First-principles data

When As in Si(001) (strain +1.5%, Δμ_Sb = −0.3 eV) is calculated with r2SCAN, the surface energy (E_surf) is 0.593 J/m2, the Δμ at which the surface clears is -1.11 eV, the mean surface stress is -0.0619 N/m, the distance in chemical potential to a phase boundary is 0.80 eV and the segregation energy (E_segr) is -0.888 eV.